Calculated properties

We ran HSE06 on nickel sulfate in Cmcm and found that its size of the largest magnetic moment inside any nickel atomic sphere is 1.74 μ_B. In the lab, it shows an ordered moment of 2.1 μB (CrVO4 type, for Ni, neutron diffraction).
We ran r2SCAN+SOC on orthorhombic dicalcium stannide (remark: The undoped crystal's own electrons and holes change the coefficient by 10 μV/K or more up to 10¹⁹ per cm³ at 600 K and up to 10²⁰ at 900 K, and the second set's often at heavier doping and lower temperature too. Those values, of which some even have their sign reversed, hang on the gap, and on giving electrons and holes the same relaxation time. r2SCAN usually makes a gap too narrow. HSE06 gives these bands a gap of 0.37 eV) and found that its intrinsic a-axis conductivity per unit relaxation time (σa/τ) at T = 300 K is 0.0062 ×10¹⁸ per Ω m s, its intrinsic a-axis conductivity per unit relaxation time (σa/τ) at T = 600 K is 0.34 ×10¹⁸ per Ω m s, its intrinsic a-axis conductivity per unit relaxation time (σa/τ) at T = 900 K is 1.7 ×10¹⁸ per Ω m s, its intrinsic electrical conductivity in the b direction divided by the relaxation time at 300 K is 0.0064 ×10¹⁸ per Ω m s, its intrinsic electrical conductivity in the b direction divided by the relaxation time at 600 K is 0.28 ×10¹⁸ per Ω m s and its intrinsic electrical conductivity in the b direction divided by the relaxation time at 900 K is 1.3 ×10¹⁸ per Ω m s.
We ran r2SCAN on Ti2Ru3Si in Cmmm and found that its Ti 3d PDOS per atom integrated over occupied states is 2.7, its Ti 3d-band center vs. EF (occupied states) is -2.93 eV, its Ru 4d PDOS per atom integrated over occupied states is 7.4, its Ru 4d-band center vs. EF (occupied states) is -3.12 eV, its Si 3p PDOS per atom integrated over occupied states is 2.8 and its Si 3p-band center vs. EF (occupied states) is -4.70 eV.
When VTe5 in Cmcm is calculated with PBEsol+DMFT, the largest lasting magnetic moment of any d shell in the paramagnetic regime is 1.448 μ_B and the largest instantaneous d-shell magnetic moment is 2.167 μ_B.